Simulation summary

crystal; symmetry; functional; result
SrGeSn2O6; Imm2, #44; PBEsol; "cell volume (20 atoms) 260.1 Å³; volume per atom 13.01 Å³"
Ta3AgAu; Cm, #8; PBEsol; "volume of the unit cell 515.5 Å³; number of formula units Z 6"
BiInS2; P21/m, #11; r2SCAN; "unit cell volume 216.1 Å³; number of formula units Z 2"
SrSb2; P21/m, #11; r2SCAN+rVV10; "volume of the unit cell (6 atoms) 191.0 Å³; volume per atom 31.83 Å³"
AlSbSe4; C2/m, #12; rVV10; conventional cell volume (Z = 2) 299.8 Å³
MgSiSb2; I-42d, #122; LDA; cell volume (Z = 4) 471.9 Å³
Si2GeO6; C2; PBEsol; "unit cell volume 235.5 Å³; number of formula units Z 2"
HgCd3Se2I4; Pm; HSE06; "conventional cell volume 424.2 Å³; number of formula units Z 1"